DFT results

Formula  Symmetry  Functional  Result
celestine (SrSO₄)  Pnma  MS2  unit cell volume (Z = 4) 307.7 Å³; volume per atom 12.82 Å³
RbLiGaSbTeO₈  P-4  DFT-PBEsol  volume of the conventional unit cell 640.6 Å³; number of atoms in the cell 52
MgZnTh₂N₄  Pmm2  DFT (r2SCAN)  unit-cell volume 125.8 Å³; number of atoms in the cell 8; volume per atom 15.72 Å³
SnGeS₄  Cmmm  MACE-MPA-0 (machine-learned potential)  cell volume V 266.6 Å³; number of formula units Z 2
CsH  Pm-3m  r2SCAN+rVV10  volume of the conventional unit cell (2 atoms) 53.44 Å³
Be₂SnPbAs₄  I-4  DFT (r2SCAN)  cell volume V 365.1 Å³; number of formula units Z 2; volume per atom 22.82 Å³
TaFe₃Ru₄  P-6m2  DFT (r2SCAN)  volume of the conventional unit cell 108.8 Å³; number of atoms in the cell 8; volume per atom 13.60 Å³
Gd2O2Te  I4/mmm  PET-OMat-S (machine-learned potential)  volume of the unit cell 199.7 Å³; number of atoms in the cell 10
ScIrCoGe  F-43m  PET-OMat-S (machine-learned potential)  conventional cell volume (16 atoms) 233.9 Å³
La₆CuPdAl₆Si₄  P-62m  PET-MAD-S 1.6 (machine-learned potential)  cell volume 401.4 Å³; number of formula units Z 1
Ca₂Al₃Ga₅  C222  DFT-PBEsol  unit cell volume 390.2 Å³; number of formula units Z 2; volume per atom 19.51 Å³
Ti₅Co  P4/mmm  DFT (r2SCAN)  cell volume V (Z = 1) 95.36 Å³
Ni2GaAlS5  R3m  r2SCAN+rVV10  unit-cell volume (hexagonal axes) 487.4 Å³; number of atoms in the cell 27; volume per atom 18.05 Å³
LiSnVO4  Imma  r2SCAN+U+rVV10  unit cell volume (Z = 4) 319.5 Å³
ZrS₂  Fm-3m  DFT-PBE  cell volume 245.4 Å³; number of formula units Z 4; volume per atom 20.45 Å³
ordered Ti₀.₇₅Zr₀.₂₅O₂  Cmmm  DFT (r2SCAN)  cell volume V 232.4 Å³; number of atoms in the cell 24; volume per atom 9.683 Å³
CaSn₂CuO₄  P4mm  DFT (LDA)  conventional cell volume (8 atoms) 113.3 Å³
Cd₂In₂O₅  R3m  hybrid DFT (HSE06)  volume of the conventional unit cell (hexagonal axes) 395.1 Å³; number of atoms in the cell 27; volume per atom 14.63 Å³
Pt₂CuAl  P4/mmm  DFT (r2SCAN)  unit cell volume (Z = 1) 55.00 Å³; volume per atom 13.75 Å³
Sr₂Pd  I4/mcm  DFT (r2SCAN)  cell volume (12 atoms) 403.6 Å³
NbCrMo4  P2/m  PET-OMat-S (machine-learned potential)  volume of the conventional unit cell (Z = 1) 93.09 Å³; volume per atom 15.51 Å³
Rh₂ZrGa  I4/mmm  DFT-PBE  unit cell volume (Z = 2) 126.6 Å³; volume per atom 15.83 Å³
Co₁₅In₄Ge  P4/mmm  DFT-PBE  unit cell volume (20 atoms) 256.6 Å³; volume per atom 12.83 Å³
SrSe₃  P-42₁m  hybrid DFT (HSE06)  conventional cell volume 209.3 Å³; number of formula units Z 2; volume per atom 26.17 Å³